DFT results

compound	functional	ideal work of separation (W_sep) [J/m^2]	closest atomic contact across the interface [Å]	interface dipole [eV]
hexagonal ZnO (0001)A on an orthorhombic Ca₂SnO₄ (010) substrate	r2SCAN+rVV10	2.03	1.91	0.462